Task: estimate the r2SCAN+U result for rhombohedral manganese tungsten oxide MnWO3 (R-3, rhombohedral).
Answer: 300 K effective density of valence-band states NV 4e+20 per cm³, energy separation to the next valence band of the same spin 0.00 eV and separation of the valence-band edges of the two spin channels 0.97 eV

Q: What does r2SCAN+rVV10 give for orthorhombic rubidium lithium hafnium telluride Rb2Li2HfTe4 (C222, orthorhombic)?
A: The mass per unit volume is 4.61 g/cc, the formation energy with respect to competing phases is 2 meV/atom and the cohesive energy Ec is 3.58 eV atom⁻¹.

Q: What does r2SCAN, from the optical spectrum give for trigonal Ho8Bi3O8Te (P-3m1, trigonal)?
A: The plasma frequency ωp of the free electrons is 3.56 eV.

Task: estimate the HSE result for tetragonal Pt2SeS (P-4m2, tetragonal).
Answer: high-frequency relative permittivity 10.9, refractive index 3.30, birefringence 0.607, sub-bandgap reflectance 0.286 and electronic polarisability 14.7 Å³ per formula unit

Task: estimate the HSE result for orthorhombic magnesium zinc oxide Mg4ZnO5 (Immm, orthorhombic) (at 2 GPa).
Answer: computed E_gap 5.3 eV

Q: What does r²SCAN give for tetragonal RuSbO4 (I41md, tetragonal)?
A: The Ru-projected mean phonon frequency is 258 cm⁻¹, the Sb-projected mean phonon frequency is 231 cm⁻¹ and the O-projected mean phonon frequency is 476 cm⁻¹.

Task: estimate the PBEsol + spin-orbit coupling result for tetragonal lanthanum bismuth sulfide LaBiS (P4/nmm, tetragonal).
Answer: ωp 4.1 eV, vF,rms 1.04 ×10⁶ m/s, Allen–Dynes logarithmically averaged phonon energy 10 meV, λ-weighted rms phonon frequency √⟨ω²⟩ 13 meV, electron-phonon coupling constant λ times mean square phonon energy 32 meV² and phonon energy at which the cumulative electron-phonon coupling λ(ω) reaches half its total 12 meV

Q: What does r²SCAN give for BaPd3In2 (P6/mmm)?
A: The average net Bader charge per Ba atom is 1.28 e, the average net Bader charge per Pd atom is -0.65 e and the average net Bader charge per In atom is 0.33 e.

Q: What does vdW-DF3-opt1 give for Zr3SiSe (Cmcm) (+1.6% biaxial strain in the (001) plane)?
A: The electronic density of states near the Fermi level (within about 0.2 eV) is 0.664 states/eV per atom, the strain energy is 5.096 meV/atom and the mean biaxial stress (tension positive) is 2.294 GPa.

Task: estimate the SCAN+rVV10 result for tetragonal LaHgPO (P4/nmm, tetragonal) (remark: doubtful: the gap is so narrow that the bands may be inverted).
Answer: CBM effective mass 0.23 m₀

Task: estimate the r²SCAN result for tetragonal lithium calcium titanium oxide Li2CaTiO4 (I-42m, tetragonal).
Answer: G-modulus 37 GPa and Young's modulus 97 GPa

Q: What does r²SCAN give for rhombohedral HfTiCSe (R3m, rhombohedral)?
A: The computed band gap in the presence of spin-orbit coupling is 0.00 eV.

Task: estimate the r²SCAN result for monoclinic intermetallic Y2Pd5Au5 (C2/m, monoclinic).
Answer: R at λ = 450 nm 49 %, R at λ = 550 nm 51 %, R at λ = 633 nm 54 % and R at λ = 650 nm 54 %

Task: estimate the HSE06 + spin-orbit coupling result for electrons in tetragonal strontium calcium zinc nitride SrCaZnN2 (I4mm, tetragonal).
Answer: S (900 K, doping 1e+18 cm⁻³) -749 μV K⁻¹, S (900 K, doping 1e+19 cm⁻³) -552 μV K⁻¹, S (900 K, doping 1e+20 cm⁻³) -362 μV K⁻¹ and S (900 K, doping 1e+21 cm⁻³) -196 μV K⁻¹

Task: estimate the r²SCAN result for the (023) surface of InAl7N8 (Cm).
Answer: surface energy σ 2.2 J/m^2

Task: estimate the HSE result for monoclinic Ag2HgGeSe2S2 (C2, monoclinic).
Answer: computed lowest direct bandgap 1.22 eV and computed band gap in the presence of spin-orbit coupling 1.16 eV